rVV10 gives spessartine garnet Mn₃Al₂Si₃O₁₂ a spin contribution to the Mn magnetic moment of 4.24 μ_B.
GGA-PBEsol gives MnIrSn (F-43m) a spin contribution to the Mn magnetic moment of 3.37 μ_B.
RPBE gives orthorhombic Li1 Mn1 O4 P1 (Pnma) a spin contribution to the Mn magnetic moment of 4.20 μ_B. When it is measured, the ordered moment is 5.2 μB (olivine, for Mn, neutron diffraction).